BaRhAsF (space group P4/nmm)
functional: r²SCAN
CIE L*: 66
color coordinate a*: -2
b*: 8
C*_ab: 9